We ran DFT-HSE06 on CsRbMg2Bi2 in P4mm and found that its unit cell volume (6 atoms) is 225.9 Å³.
We ran PET-OMat-S+D3(BJ) (machine-learned potential) on CdZnSe₂ in No. 115 and found that its unit cell volume is 102.2 Å³ and its number of formula units Z is 1.
We ran DFT (LDA) on Sc₄SiSe₃ in No. 139 and found that its cell volume V is 306.5 Å³, its number of formula units Z is 2 and its volume per atom is 19.16 Å³.
We ran SevenNet-0 (machine-learned potential) on Cd7MgSeTe7 in R3m and found that its unit-cell volume (hexagonal axes) is 1696 Å³, its number of atoms in the cell is 48 and its volume per atom is 35.33 Å³.
When La₂Rh₅Zn₂Sn in No. 127 is calculated with DFT-r2SCAN, the conventional cell volume is 355.2 Å³ and the number of formula units Z is 2.
We ran r2SCAN+rVV10 on RbLaTeCl2 in Cmcm and found that its cell volume V (20 atoms) is 722.2 Å³.
We ran DFT-r2SCAN on K₄MgU₃N₈ in No. 166 and found that its volume of the unit cell (hexagonal axes) is 783.8 Å³ and its number of formula units Z is 3.
When NbAg in P4/nmm is calculated with SCAN, the volume of the unit cell is 71.45 Å³ and the number of atoms in the cell is 4.
We ran DFT-PBEsol on V2CrIr9 in P4/mmm and found that its unit cell volume is 163.1 Å³ and its number of atoms in the cell is 12.
We ran r2SCAN+rVV10 on Ba₂IrO₅ in No. 62 and found that its unit cell volume (Z = 4) is 474.2 Å³.
When MgHfN2 in R-3m is calculated with SevenNet-l3i5 (machine-learned potential), the cell volume V (hexagonal axes) is 136.7 Å³ and the number of formula units Z is 3.
When tetragonal YOF is calculated with SCAN+rVV10, the unit-cell volume (6 atoms) is 79.20 Å³.
When Ni₂Cu₃Bi₃ in No. 143 is calculated with r2SCAN+rVV10, the cell volume V is 1588 Å³ and the number of formula units Z is 10.
We ran PET-OMAD-S (machine-learned potential) on La₃Pt₄Zn₃Cd in No. 8 and found that its unit-cell volume is 453.1 Å³ and its number of formula units Z is 2.
When NaAlSe₂ in No. 5 is calculated with DFT-r2SCAN, the volume of the conventional unit cell (Z = 4) is 590.3 Å³ and the volume per atom is 36.90 Å³.
We ran DFT-r2SCAN on PuMnAl₂ in No. 63 and found that its volume of the conventional unit cell is 286.6 Å³ and its number of atoms in the cell is 16.